Computed values

r2SCAN + spin-orbit coupling predicts that Y₃Ni₇Rh₂ in #166 has a magnetocrystalline anisotropy energy per unit volume of 0.71 MJ/m³ and a spin magnetization of 0.18 T. DFT-r2SCAN predicts that PdAuBi₂ in #164 has a plasma energy ħω_p of 6.3 eV, a square root of the mean-square Fermi velocity of 0.97 ×10⁶ m/s, a total density of states at E_F (spin up + spin down) of 0.39 per eV per atom, a dimensionless electron–phonon coupling (EPC) strength λ of 0.55, an electron–phonon transport coupling constant λ_tr of 0.55 and a phonon energy ħω where cumulative λ_tr(ω) reaches λ_tr/2 of 7.3 meV. r2SCAN+rVV10 gives ordered TaSe₁.₅S₀.₅ in #2 a volume of 21.9 Å3/atom. HISS gives La₄GaSb (100) in #15 (4.1 Å thick) (remark: doubtful: it includes the strain energy of another functional's geometry) a specific surface energy of 1.03 J/m^2. DFT-HSE06 gives Cd₂MgS₂Te in #119 (remark: without LO-TO splitting) a highest phonon wavenumber at q = 0 (without LO–TO splitting) of 323 1/cm. DFT-r2SCAN gives Ba3Au2Al7 in R-3m a ρλ along the worst axis of 17.1 ×10⁻¹⁶ Ω m². r2SCAN+rVV10 shifted to the HSE06 gap gives CsAgIn₂Br₈ in #147 a n_⊥c (λ = 589 nm) of 1.97 and a c-axis refractive index at 589 nm of 1.94. r2SCAN + spin-orbit coupling gives K2TlAsCl6 in R3 a SOC-induced valence-band spin splitting of 0.00 meV, a valence-band spin-splitting strength α_v of 0.08 eV Å, a CB split-off energy of 0.53 eV, a SOC-induced conduction-band spin splitting of 40 meV and a conduction-band spin-splitting coefficient α of 0.59 eV Å.